Ta<sub>3</sub>Nb<sub>3</sub>Sn<sub>2</sub> (Pmm2)
functional: DFT (r2SCAN)
ħω_p: 3.38 eV
√⟨v_F²⟩: 2.65 ×10⁵ m/s
ρλ: 12.4 ×10⁻¹⁶ Ω m²
ω<sub>p</sub>,min: 3.27 eV
maximum plasma frequency: 3.49 eV
ρ × λ (best axis): 12.0 ×10⁻¹⁶ Ω m²

TiPt2Cu (I4/mmm)
functional: PET-OMAD-S (machine-learned potential)
elastic tensor component C<sub>44</sub>: 110.9 GPa
ν<sub>H</sub>: 0.311
polycrystalline longitudinal sound velocity: 4.733 km s⁻¹
transverse acoustic velocity v<sub>T</sub> in polycrystalline form: 2.479 km s⁻¹
Debye temperature (elastic): 342.4 K

Hf2Nb2PdIn (Pm)
functional: DFT (PBEsol)
density of states N(E) averaged over approximately E<sub>F</sub> ± 0.4 eV: 0.829 states/eV per atom
Γ-point frequency of the computational cell's topmost phonon branch: 217.4 cm-1

C12H14B2F8N2 (P21/c)
functional: r2SCAN+rVV10
m<sub>h</sub>* along a: 2.1 m0
b-axis hole effective mass: 7.4 m0